We ran Ziman's formula (on r2SCAN's electron-phonon coupling, with PBEsol's spin-orbit correction) on Ta3Tc (P4/nmm) (spin-orbit: if heavy) and found that its temperature coefficient of the phonon-limited resistivity at 300 K (r2SCAN, with any spin-orbit correction) is 0.361 % per K.

When Ti2ReSi6 (C222) (spin-orbit: if heavy) is calculated with Ziman's formula (on r2SCAN's electron-phonon coupling, with PBEsol's spin-orbit correction), the temperature coefficient of the phonon-limited resistivity at 300 K (r2SCAN, with any spin-orbit correction) is 0.416 % per K.